* YLa3C8 in Immm: r2SCAN volume of the unit cell (Z = 2) 392.6 Å³
* B2AsP in Cm: PBEsol volume of the unit cell (Z = 4) 200.8 Å³, volume per atom 12.55 Å³
* Zn3PbS4 in P-43m: PBEsol conventional cell volume 180.5 Å³, number of formula units Z 1, volume per atom 22.56 Å³
* Pt7Ag4 in C2/m: SevenNet-l3i5 (machine-learned potential) conventional cell volume (Z = 2) 359.8 Å³, volume per atom 16.35 Å³
* Mn2NiGaN in P4/mmm: PBEsol unit cell volume 52.76 Å³, number of formula units Z 1
* AgCo in P4mm: EAM (force field) unit cell volume 85.49 Å³, number of formula units Z 3
* Ba2FeO3 in Immm: r²SCAN+U unit cell volume (Z = 2) 210.8 Å³
* HfSe2 in R-3m: r²SCAN+D3(BJ) volume of the unit cell (hexagonal axes, 9 atoms) 232.5 Å³